According to LDA, SrMg2FeH8 (P-3m1) has a unit cell volume of 107.3 Å³, a number of atoms in the cell of 12 and a volume per atom of 8.944 Å³. At the r2SCAN level, AgO₃₂Sc₇Y₈ (Cm) shows a cell volume of 1140 Å³ and a number of atoms in the cell of 96. At the r2SCAN level, Laves phase Bi₂Cs shows a unit-cell volume of 937.0 Å³ and a number of formula units Z of 8. According to r2SCAN, Li₂Cu₇Zn₃ intermetallic (Fmmm) has a conventional cell volume (Z = 4) of 578.9 Å³. According to r2SCAN, NaLiO (P4/nmm) has a volume of the conventional unit cell of 59.46 Å³ and a number of formula units Z of 2. According to PBEsol, Ga₂InNSb₂ (Cm) has a conventional cell volume of 276.2 Å³ and a number of formula units Z of 2. At the r²SCAN+rVV10 level, MgSn₃O₄ (magnesium tin oxide) (P4mm) shows a unit cell volume of 277.3 Å³, a number of atoms in the cell of 16 and a volume per atom of 17.33 Å³. According to PET-MAD-S 1.6 (machine-learned potential), Zr₇TaC₄ (zirconium tantalum carbide) (P3m1) has a volume of the unit cell of 205.5 Å³ and a number of atoms in the cell of 12.